## Ba2BN2F (Pnma), B vacancy
r²SCAN with HSE06 band edges results
number of unpaired electrons in the -3 charge state: 0.00

## Fm-3m PrN(100) on F-43m ZnTe(110)
r²SCAN+rVV10 with HSE06 band edges results
remark: 4f levels left out
valence band lineup (film measured from the substrate): 0.0873 eV
conduction band lineup (film measured from the substrate): -1.53 eV

## HfRhIrZn intermetallic (F-43m)
r²SCAN results
incompressibility: 215 GPa

## KMgBr$_2$Cl (P2$_1$/m)
r²SCAN results
r2SCAN band gap without spin-orbit coupling: 5.05 eV

## GeO2 (I41/amd)
GGA-PBEsol results
ρ: 5.51 g/cm3
formation energy ΔE$_{cp}$ relative to the most competing phases: 72 meV per atom
expt.: GeO2 (phase not stated): density = 4.228 g/cm³ (given as specific gravity)

## copper chromium plutonium oxide CuCr$_2$PuO$_8$ (Cmmm)
r²SCAN+U results
CIELAB lightness L*: 59
redness (a*): -3
colour coordinate b*: 0.00
CIE 1976 a,b chroma: 3

## Ba3La6CoNi2 (P-31m)
r²SCAN results
volume: 37.8 Å³ per atom

## BaLaAu2 (Pmn21)
r²SCAN results
real part of the dielectric constant at a wavelength of 633 nm: -5.1
imaginary part of the dielectric constant at a wavelength of 633 nm: 9.2

## Sr3Al2O6 (I4/mmm)
HSE results
calculated minimum vertical gap between the valence and conduction bands: 3.86 eV
bandgap calculated with spin–orbit coupling (SOC): 3.68 eV
expt.: Sr3Al2O6 (Pa-3): band gap = 6.3 eV

## La$_5$Si$_3$O (P6$_3$/mcm)
r²SCAN results
unscreened Drude ħω_p: 1.87 eV
smallest eigenvalue of the unscreened plasma frequency tensor: 1.64 eV
lowest volume plasmon energy E$_p$: 12.69 eV
solar energy absorption of an opaque layer: 54 %
visible light transmittance of a 10 nm film: 29 %
bandwidth of hyperbolic dispersion: 0.00 eV

## NASICON-type BaZr$_4$(PO$_4$)$_6$
r²SCAN results
rms atomic displacement of barium per Cartesian direction at 298 K: 0.179 Å
rms atomic displacement of zirconium per Cartesian direction at 298 K: 0.070 Å
rms atomic displacement of phosphorus per Cartesian direction at 298 K: 0.075 Å
rms atomic displacement of oxygen per Cartesian direction at 298 K: 0.114 Å

## Te$_2$O$_3$F$_2$ (P-1), substitutional aluminum impurity at the tellurium site (Al$_\text{Te}$), 2i site at (0.12, 0.4, 0.22)
r²SCAN+rVV10 with HSE06 band edges results
remark: further charges may be stable
number of unpaired electrons in the 0 charge state: 1
number of unpaired electrons in the -1 charge state: 0.00